Simulation summary

FeRhO$_{4}$ (Cmmm) was studied in r2SCAN, where its maximum atomic magnetic moment μ$_{max}$ equals 1.55 μ_B, its μ$_{0M}$ equals 0.00 T, its magnitude of the spin polarization at the Fermi level equals 0.0 % and its energy advantage of parallel spin alignment over the best alternative arrangement equals -126 meV per magnetic atom.
Within r²SCAN+rVV10, CrV$_{3}$O$_{4}$ (Fmm2) (remark: the magnetic order is undecided) is found to have a maximum atomic magnetic moment μ$_{max}$ of 2.98 μ_B, a μ$_{0M}$ of 0.00 T and an energy advantage of parallel spin alignment over the best alternative arrangement of -381 meV per magnetic atom.
LaBi$_{3}$Fe$_{4}$O$_{12}$ (Pm) was studied in r2SCAN, where its maximum atomic magnetic moment μ$_{max}$ equals 3.81 μ_B, its μ$_{0M}$ equals 0.00 T and its energy advantage of parallel spin alignment over the best alternative arrangement equals -274 meV per magnetic atom.
KFeIO$_{6}$ (P312) was studied in r²SCAN+U (remark: the magnetic order is undecided), where its maximum atomic magnetic moment μ$_{max}$ equals 3.42 μ_B, its μ$_{0M}$ equals 0.34 T and its energy advantage of parallel spin alignment over the best alternative arrangement equals 0.0 meV per magnetic atom.